Simulation summary

LaZn3Ti4O12 [Im-3, cubic] | r²SCAN+U | R(450 nm) 20 % | R(550 nm) 17 % | R(633 nm) 15 % | R(650 nm) 15 %